Computed values

- LaSi2 (lanthanum disilicide) in P4332, #212: r2SCAN net magnetic moment 0.00 μB/atom
- ZnSe in Fm-3m: HSE06+D3 net magnetic moment 0.00 μB/atom
- orthorhombic Mo4O11 in Pnma, #62: HSE06 net magnetic moment 0.02 μB/atom
- V6RhPd in Pm-3: r2SCAN net magnetic moment 0.00 μB/atom